tin telluride (Sn5Te6) (C2/m, No. 12), elements: metals; DFT (r2SCAN); ΔE for the lowest-energy site swap of two unlike atoms: 1.34 eV